Calculated properties

[r2SCAN+rVV10] I-42d AgAlTe2(110) on P21/m HfS3(001): W_sep = 0.20 J m⁻², closest atomic contact across the interface = 3.63 Å, interface dipole potential = 0.02 eV
[r²SCAN] TlPdCl3 in Pm-3m: E above hull = 6 meV atom⁻¹, cohesion energy = 2.91 eV per atom, mass density = 5.74 g/cm³, formation energy per atom including spin-orbit coupling = -0.860 eV per atom
[PBEsol] Ni7Zn3 (010) in C2/m, film thickness 3.6 Å (remark: doubtful): total magnetic moment per atom = 0.24 μB per atom
[r2SCAN+rVV10] ZnInGaTe4 in I-4: calculated Eg^dir = 1.50 eV, calculated band gap with SOC = 1.21 eV
[r2SCAN+U] CrTiTaO6 in P4_2nm: E above hull = 0.0 meV atom⁻¹, mass density = 6.48 g/cm³, formation energy per atom including spin-orbit coupling = -3.016 eV per atom
[r²SCAN] Li2U4W4O25 in C2/c: 2p orbital population per O atom (occupied states) = 4.6, O 2p-band center vs. VBM (occupied states) = -2.31 eV
[r²SCAN] KHg2RhF8 in P2/m: effective mass of electrons = 0.73 m_e
[r²SCAN] La3Ir2Zn3 in Cmcm: volume-normalized absorption cross section of a small nanosphere in water (400–700 nm) = 15 μm²/μm³, volume-normalized absorption cross section of a small nanosphere in water (700–1350 nm) = 6.0 μm²/μm³
[r²SCAN] Al2Te3 in Cc, pressure: 1.5 GPa: lattice parameter along the a axis = 7.213 Å, lattice parameter b = 12.61 Å, cell parameter along the c axis = 7.192 Å, mass density = 4.681 g/cm³, mean NN distance = 2.584 Å, shortest bond length from Al to its first coordination sphere = 2.538 Å [experimental value: Al2Te3 (defect wurtzite) at ambient pressure: density = 4.5 g/cm³]
[GLLB-SC] ordered Sn0.5Ge1.5SiN4 in R-3m: effective mass of electrons = 0.35 m_e
[r²SCAN] TiTaC2 in P4/mmm, neutral Ti vacancy, Ti-rich chemical potentials: unrelaxed defect formation energy = 6.66 eV, net magnetic moment change Δμ = 0.0 Bohr magnetons
[HSE06] LiCaN in Pnma: calculated bandgap = 2.40 eV
[r²SCAN] Zr4TaAl3 (110) in I4/mcm: vacuum work function = 4.10 eV
[r²SCAN] Zr2AlSi in P2_1/m: average interband contribution to Im(ε) in the 800–2500 nm range = 23
[r²SCAN] Ca2Zn2Sn in Immm: plasma frequency = 4.26 eV, rms electron group velocity at EF = 6.71 ×10⁵ m/s, electrical resistivity times electron MFP = 19.8 ×10⁻¹⁶ Ω m², smallest principal plasma frequency = 3.35 eV, largest principal value of ωp = 5.23 eV, product of resistivity and electron mean free path along the most favourable axis = 14.8 ×10⁻¹⁶ Ω m²
[r²SCAN] Yb3GaC in Pm-3m: abs(m_spin) on Yb (SOC) = 0.30 Bohr magnetons, abs(m_spin) on Ga (SOC) = 0.21 Bohr magnetons, abs(m_spin) on C (SOC) = 0.10 Bohr magnetons, spin contribution to the total magnetic moment with SOC = 1.49 μB per formula unit
[r2SCAN+SOC] Na3CoCr3Se8 in R-3m: orbital moment per Co atom (M ∥ c) = -0.011 Bohr magnetons, Co orbital moment for magnetization along the a axis = -0.006 Bohr magnetons
[HSE06] Cs4CuHgAs2 in C2/m: near-Fermi-level density of states (DOS, window half-width ≈ 0.2 eV) = 0.467 states/eV per atom
[r2SCAN+rVV10 with HSE06 band edges] Nb2PS10 in P2_12_12, S vacancy, Wyckoff position 4c at (0.17, 0.11, 0.6) (remark: From another starting structure this defect rearranged the whole cell, so a lower form exists, its energies are upper limits, and its levels may be wrong): (−/0) charge transition level above the VBM = 2.14 eV, (−/0) charge transition level below the CBM = 0.22 eV
[r²SCAN] EuBi2O4Br in P4/mmm, at a temperature of 600 K: median phonon mean free path for heat conduction = 15 nm, median vg (heat carriers) = 2.1 km/s, τ_median of heat-conducting phonons = 6.9 ps
[r2SCAN+U] Ca4CoO6 in R-3c: total magnetic moment per atom = 0.00 μB per atom
[r²SCAN] Ag4AlF7 in C2/m (remark: elastically unstable): elastic stiffness constant C44 = 17.8 GPa, elastic stiffness constant C55 = 8.2 GPa, elastic stiffness constant C66 = -1.7 GPa, elastic stiffness constant C15 = -2.4 GPa, elastic stiffness constant C25 = -5.8 GPa, elastic stiffness constant C35 = -13.4 GPa
[r²SCAN] ScFeAs2 in P3m1: B0 = 70 GPa
[HSE06] C4H6CuN6Na2O4 in P2/c: maximum absolute local magnetic moment on Cu (atomic-sphere integration) = 0.68 Bohr magnetons